| Formula | Space group | Theory | Result |
|---|---|---|---|
| intermetallic La2HfIn9 | No. 123 | r2SCAN | g(E_F) 0.40 per eV per atom |
| Zr3SbS8 | R-3m | r²SCAN+rVV10 | average net Bader charge per Zr atom 2.19 e; average net Bader charge per Sb atom 1.54 e; average net Bader charge per S atom -1.02 e |